Simulation summary

AlInBa (C2/m) by DFT (r2SCAN) -> interband ε2 (3 eV) 16, interband ε2 (5 eV) 3.7
CuPt2Ir (Cmmm) by DFT (r2SCAN) -> interband ε2 (0.5 eV) 138, interband ε2 (0.75 eV) 80, interband ε2 (1 eV) 49, interband ε2 (1.25 eV) 35, interband ε2 (1.5 eV) 27, interband ε2 (2 eV) 21
Ga2InBa (Pnma) by DFT (r2SCAN) -> interband ε2 (3 eV) 15, interband ε2 (5 eV) 6.0
Au2AgRhLa4 (R-3m) by DFT (r2SCAN) -> interband ε2 (3 eV) 11, interband ε2 (5 eV) 7.7
HfPdGa2 (Cmcm) by DFT (r2SCAN) -> interband ε2 (0.5 eV) 18, interband ε2 (0.75 eV) 18, interband ε2 (1 eV) 20, interband ε2 (1.25 eV) 32, interband ε2 (1.5 eV) 29, interband ε2 (2 eV) 22
ScY2 (I4/mmm) by DFT (r2SCAN) -> interband ε2 (0.5 eV) 34, interband ε2 (0.75 eV) 25, interband ε2 (1 eV) 25, interband ε2 (1.25 eV) 26, interband ε2 (1.5 eV) 19, interband ε2 (2 eV) 14
NbV2Ir3 (P4/mmm) by DFT (r2SCAN) -> interband ε2 (0.5 eV) 47, interband ε2 (0.75 eV) 36, interband ε2 (1 eV) 27, interband ε2 (1.25 eV) 26, interband ε2 (1.5 eV) 26, interband ε2 (2 eV) 35
InNi2Sc2 (P4/mbm) by DFT (r2SCAN) -> interband ε2 (3 eV) 15, interband ε2 (5 eV) 7.3
LaYPdZn (Amm2) by DFT (r2SCAN) -> interband ε2 (0.5 eV) 85, interband ε2 (0.75 eV) 52, interband ε2 (1 eV) 36, interband ε2 (1.25 eV) 26, interband ε2 (1.5 eV) 20, interband ε2 (2 eV) 10
InSc8S4 (I4/m) by DFT (r2SCAN) -> interband ε2 (0.5 eV) 49, interband ε2 (0.75 eV) 54, interband ε2 (1 eV) 34, interband ε2 (1.25 eV) 20, interband ε2 (1.5 eV) 14, interband ε2 (2 eV) 12
Pt3Pa2Li (C2/m) by DFT (r2SCAN) -> interband ε2 (3 eV) 15, interband ε2 (5 eV) 12
Al3InCu2 (P-4m2) by DFT (r2SCAN) -> interband ε2 (0.5 eV) 51, interband ε2 (0.75 eV) 19, interband ε2 (1 eV) 7.2, interband ε2 (1.25 eV) 4.9, interband ε2 (1.5 eV) 5.5, interband ε2 (2 eV) 8.9
Pt2TbGe2 (P4/nmm) by DFT (r2SCAN) -> interband ε2 (0.5 eV) 49, interband ε2 (0.75 eV) 35, interband ε2 (1 eV) 29, interband ε2 (1.25 eV) 22, interband ε2 (1.5 eV) 19, interband ε2 (2 eV) 13
NaEuPt2P2 (P63/mmc) by DFT (r2SCAN) -> interband ε2 (3 eV) 3.2, interband ε2 (5 eV) 6.4
Zn3Rh2NiZr3 (P-62m) by DFT (r2SCAN) -> interband ε2 (0.5 eV) 119, interband ε2 (0.75 eV) 64, interband ε2 (1 eV) 39, interband ε2 (1.25 eV) 23, interband ε2 (1.5 eV) 23, interband ε2 (2 eV) 25
In3Rh2Ca (Cmcm) by DFT (r2SCAN) -> interband ε2 (0.5 eV) 95, interband ε2 (0.75 eV) 43, interband ε2 (1 eV) 21, interband ε2 (1.25 eV) 15, interband ε2 (1.5 eV) 11, interband ε2 (2 eV) 13
HfFe4Sn (F-43m) by DFT (r2SCAN) -> interband ε2 (0.5 eV) 60, interband ε2 (0.75 eV) 49, interband ε2 (1 eV) 29, interband ε2 (1.25 eV) 28, interband ε2 (1.5 eV) 38, interband ε2 (2 eV) 29
Ga4AgPd3La2 (P-4m2) by DFT (r2SCAN) -> interband ε2 (0.5 eV) 98, interband ε2 (0.75 eV) 54, interband ε2 (1 eV) 36, interband ε2 (1.25 eV) 24, interband ε2 (1.5 eV) 18, interband ε2 (2 eV) 13
Zr3SiN (Cmcm) by DFT (r2SCAN) -> interband ε2 (3 eV) 12, interband ε2 (5 eV) 7.7
PtPd2Mo (I4/mmm) by DFT (r2SCAN) -> interband ε2 (0.5 eV) 52, interband ε2 (0.75 eV) 56, interband ε2 (1 eV) 42, interband ε2 (1.25 eV) 48, interband ε2 (1.5 eV) 44, interband ε2 (2 eV) 46
SnInRh (I4/mmm) by DFT (r2SCAN) -> interband ε2 (3 eV) 13, interband ε2 (5 eV) 9.6
CaLa2InN (P4/mmm) by r²SCAN+rVV10 -> interband ε2 (3 eV) 8.6, interband ε2 (5 eV) 9.6
AuHf3N (Cmcm) by DFT (r2SCAN) -> interband ε2 (3 eV) 10, interband ε2 (5 eV) 7.0
Sc3AlN (Cmmm) by DFT (r2SCAN) -> interband ε2 (0.5 eV) 21, interband ε2 (0.75 eV) 19, interband ε2 (1 eV) 17, interband ε2 (1.25 eV) 22, interband ε2 (1.5 eV) 19, interband ε2 (2 eV) 17